Simulation summary

Calculations on C10H10Cl2N2O (space group P-1) with r²SCAN+rVV10 yield an electron effective mass at 12° from [11−1] of 2.0 mₑ and an electron m* at 18° relative to the a axis of 3.7 mₑ. Calculations on Ba3InGa2O8 (space group C2/m) with r²SCAN yield an electron m* at 6° relative to the a axis of 3.5 mₑ, an electron m* (∥ b) of 5.4 mₑ and an electron m* at 6° relative to the a–b plane normal of 21 mₑ. Calculations on SrYCuSe3 (space group P21/m) with r²SCAN+rVV10 yield an electron m* (∥ b) of 0.29 mₑ and an electron m* (∥ a) of 0.40 mₑ. With r²SCAN, we obtain for RbH3Te (space group Pnnm) an electron m* (∥ a) of 0.11 mₑ and an effective electron mass in the c direction of 1.3 mₑ. Calculations on C7H4AsF7N4S3 (space group P-1) with r²SCAN+rVV10 yield an electron m* at 5° relative to the a axis of 1.8 mₑ and an electron effective mass at 6° from the normal to the ac plane of 14 mₑ. Calculations on Cs2RbPuO5 (space group Immm) with r²SCAN yield an electron m* (∥ a) of 2.0 mₑ and an electron m* (∥ b) of 32 mₑ. Calculations on Na4Ba3As4 (space group Immm) with r²SCAN+rVV10 yield an electron m* (∥ b) of 0.21 mₑ, an electron m* (∥ a) of 0.63 mₑ and an effective electron mass in the c direction of 29 mₑ. With r²SCAN+U+rVV10, we obtain for Rb3CaMn2Br9 (space group P-3m1) an in-plane (ab) electron effective mass of 0.80 mₑ and an effective electron mass in the c direction of 0.85 mₑ. With r²SCAN, we obtain for MgMo2O7 (space group P21/c) an electron m* (∥ a) of 1.5 mₑ, an electron m* (∥ b) of 9.6 mₑ and an out-of-plane (⊥ ab) electron effective mass m* of 10 mₑ. Calculations on AgTeOF3 (space group P42/n) with r²SCAN yield an in-plane (ab) electron effective mass of 4.8 mₑ and an effective electron mass in the c direction of 2.7 mₑ. With r²SCAN, we obtain for YO2 (space group P-1) an electron effective mass at 11° from [1−10] of 4.0 mₑ, an electron effective mass at 12° from [11−1] of 4.7 mₑ and an electron effective mass at 12° from [111] of 8.4 mₑ. Calculations on Rb2BeTiSe4 (space group Fddd) with r²SCAN+rVV10 yield an electron m* (∥ a) of 0.86 mₑ, an effective electron mass in the c direction of 3.4 mₑ and an electron m* (∥ b) of 3.7 mₑ. Calculations on LiSbO2 (space group P21/c) with r²SCAN+rVV10 yield an electron m* at 2° relative to the a axis of 0.57 mₑ, an electron m* at 2° relative to the a–b plane normal of 1.1 mₑ and an electron m* (∥ b) of 22 mₑ. With r²SCAN+rVV10, we obtain for yttrium bromide (YBr3) (space group R-3) an in-plane (ab) electron effective mass of 1.4 mₑ and an effective electron mass in the c direction of 27 mₑ. Calculations on Li8RhO6 (space group R-3) with r²SCAN yield an in-plane (ab) electron effective mass of 16 mₑ and an effective electron mass in the c direction of 24 mₑ. With r²SCAN+rVV10, we obtain for Ag2Al2Te3S (space group C2) an electron m* at 2° relative to the a axis of 0.18 mₑ, an electron m* (∥ b) of 0.20 mₑ and an electron m* at 2° relative to the a–b plane normal of 0.20 mₑ.